r2SCAN+rVV10 run on C8H14O6 (P21) finished: average electron effective mass = 31.00 m₀
r2SCAN+rVV10 run on bcc Mo(111)/orthorhombic YCuS2(001) interface finished: shortest interatomic distance across the interface = 2.31 Å, interfacial dipole energy = -0.49 eV